Simulation summary

r2SCAN+rVV10 predicts that orthorhombic Sr2InGaSe5 (Cmc2_1) has a ratio of bulk modulus to shear modulus of 2.10, a longitudinal acoustic velocity of 3.72 km s⁻¹, a speed of sound (transverse waves) of 2.01 km s⁻¹, a mean acoustic wave velocity of 2.24 km s⁻¹, a θ_D of 225 K and a theoretical minimum κ_L of 0.49 W/(m K). r2SCAN predicts that La2NbRh4As3 (P-4m2) (remark: metallic, and in good metals electrons carry most of the heat) has a ratio of bulk modulus to shear modulus of 2.53, a longitudinal acoustic velocity of 5.04 km s⁻¹, a speed of sound (transverse waves) of 2.56 km s⁻¹, a mean acoustic wave velocity of 2.87 km s⁻¹, a θ_D of 322 K and a theoretical minimum κ_L of 0.80 W/(m K). r2SCAN gives Rh6Sn3B2Bi2 (P-62m) (remark: metallic, and in good metals electrons carry most of the heat) a ratio of bulk modulus to shear modulus of 2.48, a longitudinal acoustic velocity of 4.66 km s⁻¹, a speed of sound (transverse waves) of 2.39 km s⁻¹, a mean acoustic wave velocity of 2.67 km s⁻¹, a θ_D of 311 K and a theoretical minimum κ_L of 0.80 W/(m K). r2SCAN predicts that Zr3Fe7B2 (R-3m) (remark: metallic, and in good metals electrons carry most of the heat) has a ratio of bulk modulus to shear modulus of 1.81, a longitudinal acoustic velocity of 6.07 km s⁻¹, a speed of sound (transverse waves) of 3.43 km s⁻¹, a mean acoustic wave velocity of 3.81 km s⁻¹, a θ_D of 483 K and a theoretical minimum κ_L of 1.3 W/(m K). r2SCAN predicts that orthorhombic Ru5PtGa6 (Immm) (remark: metallic, and in good metals electrons carry most of the heat) has a ratio of bulk modulus to shear modulus of 2.17, a longitudinal acoustic velocity of 5.63 km s⁻¹, a speed of sound (transverse waves) of 3.01 km s⁻¹, a mean acoustic wave velocity of 3.36 km s⁻¹, a θ_D of 419 K and a theoretical minimum κ_L of 1.1 W/(m K). r2SCAN+U predicts that cubic Mg6VO8 (Fm-3m) has a ratio of bulk modulus to shear modulus of 1.58, a longitudinal acoustic velocity of 8.71 km s⁻¹, a speed of sound (transverse waves) of 5.11 km s⁻¹, a mean acoustic wave velocity of 5.66 km s⁻¹, a θ_D of 786 K and a theoretical minimum κ_L of 2.3 W/(m K). r2SCAN predicts that orthorhombic ScPd6Cu5 (Cmmm) (remark: metallic, and in good metals electrons carry most of the heat) has a ratio of bulk modulus to shear modulus of 3.43, a longitudinal acoustic velocity of 4.76 km s⁻¹, a speed of sound (transverse waves) of 2.18 km s⁻¹, a mean acoustic wave velocity of 2.46 km s⁻¹, a θ_D of 305 K and a theoretical minimum κ_L of 0.88 W/(m K). r2SCAN gives BaMg4Ag2 (P42/mnm) (remark: metallic, and in good metals electrons carry most of the heat) a ratio of bulk modulus to shear modulus of 2.36, a longitudinal acoustic velocity of 3.84 km s⁻¹, a speed of sound (transverse waves) of 2.00 km s⁻¹, a mean acoustic wave velocity of 2.24 km s⁻¹, a θ_D of 228 K and a theoretical minimum κ_L of 0.51 W/(m K). r2SCAN gives orthorhombic MnFeAlSi (Pmmm) (remark: metallic, and in good metals electrons carry most of the heat) a ratio of bulk modulus to shear modulus of 1.60, a longitudinal acoustic velocity of 6.92 km s⁻¹, a speed of sound (transverse waves) of 4.04 km s⁻¹, a mean acoustic wave velocity of 4.48 km s⁻¹, a θ_D of 577 K and a theoretical minimum κ_L of 1.6 W/(m K). r2SCAN gives Ni6Cu2N (Fm-3m) (remark: metallic, and in good metals electrons carry most of the heat) a ratio of bulk modulus to shear modulus of 3.02, a longitudinal acoustic velocity of 5.92 km s⁻¹, a speed of sound (transverse waves) of 2.83 km s⁻¹, a mean acoustic wave velocity of 3.19 km s⁻¹, a θ_D of 437 K and a theoretical minimum κ_L of 1.4 W/(m K). r2SCAN gives cubic Zr3Ni3Bi4 (I-43d) a ratio of bulk modulus to shear modulus of 2.03, a longitudinal acoustic velocity of 4.22 km s⁻¹, a speed of sound (transverse waves) of 2.30 km s⁻¹, a mean acoustic wave velocity of 2.56 km s⁻¹, a θ_D of 280 K and a theoretical minimum κ_L of 0.66 W/(m K). r2SCAN gives cubic NbMnRuGe (F-43m) a ratio of bulk modulus to shear modulus of 2.22, a longitudinal acoustic velocity of 6.39 km s⁻¹, a speed of sound (transverse waves) of 3.39 km s⁻¹, a mean acoustic wave velocity of 3.79 km s⁻¹, a θ_D of 470 K and a theoretical minimum κ_L of 1.3 W/(m K). r2SCAN+rVV10 predicts that rhombohedral Sb8S9 (R-3m) (remark: metallic, and in good metals electrons carry most of the heat) has a ratio of bulk modulus to shear modulus of 1.68, a longitudinal acoustic velocity of 3.51 km s⁻¹, a speed of sound (transverse waves) of 2.02 km s⁻¹, a mean acoustic wave velocity of 2.24 km s⁻¹, a θ_D of 227 K and a theoretical minimum κ_L of 0.49 W/(m K). r2SCAN gives Sr2MnNi3Ge4 (P-4m2) (remark: metallic, and in good metals electrons carry most of the heat) a ratio of bulk modulus to shear modulus of 1.90, a longitudinal acoustic velocity of 4.75 km s⁻¹, a speed of sound (transverse waves) of 2.64 km s⁻¹, a mean acoustic wave velocity of 2.94 km s⁻¹, a θ_D of 335 K and a theoretical minimum κ_L of 0.82 W/(m K). r2SCAN+rVV10 predicts that monoclinic CrTiTe4 (C2/m) (remark: metallic, and in good metals electrons carry most of the heat) has a ratio of bulk modulus to shear modulus of 1.98, a longitudinal acoustic velocity of 3.01 km s⁻¹, a speed of sound (transverse waves) of 1.65 km s⁻¹, a mean acoustic wave velocity of 1.84 km s⁻¹, a θ_D of 183 K and a theoretical minimum κ_L of 0.39 W/(m K). r2SCAN predicts that DyNiC2 (Amm2) (remark: metallic, and in good metals electrons carry most of the heat) has a ratio of bulk modulus to shear modulus of 1.60, a longitudinal acoustic velocity of 6.08 km s⁻¹, a speed of sound (transverse waves) of 3.55 km s⁻¹, a mean acoustic wave velocity of 3.94 km s⁻¹, a θ_D of 512 K and a theoretical minimum κ_L of 1.4 W/(m K). r2SCAN+rVV10 gives orthorhombic SrAg2GeSe4 (I222) a ratio of bulk modulus to shear modulus of 2.76, a longitudinal acoustic velocity of 3.40 km s⁻¹, a speed of sound (transverse waves) of 1.68 km s⁻¹, a mean acoustic wave velocity of 1.89 km s⁻¹, a θ_D of 192 K and a theoretical minimum κ_L of 0.44 W/(m K). r2SCAN gives Ca5Ag2Bi (I4/mcm) (remark: metallic, and in good metals electrons carry most of the heat) a ratio of bulk modulus to shear modulus of 1.94, a longitudinal acoustic velocity of 3.59 km s⁻¹, a speed of sound (transverse waves) of 1.98 km s⁻¹, a mean acoustic wave velocity of 2.21 km s⁻¹, a θ_D of 211 K and a theoretical minimum κ_L of 0.43 W/(m K). r2SCAN gives Rb2HfH6 (Ama2) a ratio of bulk modulus to shear modulus of 1.93, a longitudinal acoustic velocity of 3.57 km s⁻¹, a speed of sound (transverse waves) of 1.98 km s⁻¹, a mean acoustic wave velocity of 2.20 km s⁻¹, a θ_D of 271 K and a theoretical minimum κ_L of 0.71 W/(m K). r2SCAN gives trigonal Zr3AuCN (P-3m1) (remark: metallic, and in good metals electrons carry most of the heat) a ratio of bulk modulus to shear modulus of 2.46, a longitudinal acoustic velocity of 5.60 km s⁻¹, a speed of sound (transverse waves) of 2.88 km s⁻¹, a mean acoustic wave velocity of 3.22 km s⁻¹, a θ_D of 386 K and a theoretical minimum κ_L of 1.0 W/(m K). r2SCAN predicts that Pd6GaSn (P4/mmm) (remark: metallic, and in good metals electrons carry most of the heat) has a ratio of bulk modulus to shear modulus of 3.78, a longitudinal acoustic velocity of 4.55 km s⁻¹, a speed of sound (transverse waves) of 2.01 km s⁻¹, a mean acoustic wave velocity of 2.27 km s⁻¹, a θ_D of 272 K and a theoretical minimum κ_L of 0.77 W/(m K). r2SCAN gives tetragonal NiRhCu2 (P4mm) (remark: metallic, and in good metals electrons carry most of the heat) a ratio of bulk modulus to shear modulus of 2.62, a longitudinal acoustic velocity of 5.40 km s⁻¹, a speed of sound (transverse waves) of 2.72 km s⁻¹, a mean acoustic wave velocity of 3.05 km s⁻¹, a θ_D of 397 K and a theoretical minimum κ_L of 1.2 W/(m K). r2SCAN predicts that orthorhombic Ru2PdGa3 (Cmmm) (remark: metallic, and in good metals electrons carry most of the heat) has a ratio of bulk modulus to shear modulus of 2.19, a longitudinal acoustic velocity of 5.62 km s⁻¹, a speed of sound (transverse waves) of 2.99 km s⁻¹, a mean acoustic wave velocity of 3.35 km s⁻¹, a θ_D of 416 K and a theoretical minimum κ_L of 1.1 W/(m K). r2SCAN+U predicts that triclinic MgMnF5 (P-1) has a ratio of bulk modulus to shear modulus of 1.60, a longitudinal acoustic velocity of 5.81 km s⁻¹, a speed of sound (transverse waves) of 3.39 km s⁻¹, a mean acoustic wave velocity of 3.76 km s⁻¹, a θ_D of 483 K and a theoretical minimum κ_L of 1.3 W/(m K). r2SCAN gives tetragonal Ta3Mn4Al (P4/mmm) (remark: metallic, and in good metals electrons carry most of the heat) a ratio of bulk modulus to shear modulus of 1.80, a longitudinal acoustic velocity of 5.20 km s⁻¹, a speed of sound (transverse waves) of 2.94 km s⁻¹, a mean acoustic wave velocity of 3.27 km s⁻¹, a θ_D of 399 K and a theoretical minimum κ_L of 1.0 W/(m K). r2SCAN gives orthorhombic V12Ga3Sn (Pmmm) (remark: metallic, and in good metals electrons carry most of the heat) a ratio of bulk modulus to shear modulus of 2.22, a longitudinal acoustic velocity of 5.60 km s⁻¹, a speed of sound (transverse waves) of 2.97 km s⁻¹, a mean acoustic wave velocity of 3.32 km s⁻¹, a θ_D of 409 K and a theoretical minimum κ_L of 1.1 W/(m K). r2SCAN+rVV10 predicts that antiperovskite rubidium auride oxide has a ratio of bulk modulus to shear modulus of 1.83, a longitudinal acoustic velocity of 2.69 km s⁻¹, a speed of sound (transverse waves) of 1.51 km s⁻¹, a mean acoustic wave velocity of 1.68 km s⁻¹, a θ_D of 157 K and a theoretical minimum κ_L of 0.31 W/(m K). r2SCAN gives Mo6Cr7 (R-3m) (remark: metallic, and in good metals electrons carry most of the heat) a ratio of bulk modulus to shear modulus of 3.51, a longitudinal acoustic velocity of 6.49 km s⁻¹, a speed of sound (transverse waves) of 2.95 km s⁻¹, a mean acoustic wave velocity of 3.33 km s⁻¹, a θ_D of 416 K and a theoretical minimum κ_L of 1.2 W/(m K). r2SCAN gives tetragonal Pd2MoO6 (P4_2/mnm) a ratio of bulk modulus to shear modulus of 2.83, a longitudinal acoustic velocity of 6.65 km s⁻¹, a speed of sound (transverse waves) of 3.26 km s⁻¹, a mean acoustic wave velocity of 3.66 km s⁻¹, a θ_D of 488 K and a theoretical minimum κ_L of 1.5 W/(m K). r2SCAN gives Rh2SbTe3 (Pm) (remark: metallic, and in good metals electrons carry most of the heat) a ratio of bulk modulus to shear modulus of 2.12, a longitudinal acoustic velocity of 4.54 km s⁻¹, a speed of sound (transverse waves) of 2.44 km s⁻¹, a mean acoustic wave velocity of 2.73 km s⁻¹, a θ_D of 283 K and a theoretical minimum κ_L of 0.64 W/(m K). r2SCAN predicts that orthorhombic ScMgZn10 (Pmmm) (remark: metallic, and in good metals electrons carry most of the heat) has a ratio of bulk modulus to shear modulus of 1.77, a longitudinal acoustic velocity of 4.91 km s⁻¹, a speed of sound (transverse waves) of 2.78 km s⁻¹, a mean acoustic wave velocity of 3.10 km s⁻¹, a θ_D of 368 K and a theoretical minimum κ_L of 0.93 W/(m K). r2SCAN+rVV10 gives Sr3Zn2Sb4 (C2/m) (remark: metallic, and in good metals electrons carry most of the heat) a ratio of bulk modulus to shear modulus of 1.71, a longitudinal acoustic velocity of 3.69 km s⁻¹, a speed of sound (transverse waves) of 2.11 km s⁻¹, a mean acoustic wave velocity of 2.35 km s⁻¹, a θ_D of 226 K and a theoretical minimum κ_L of 0.46 W/(m K).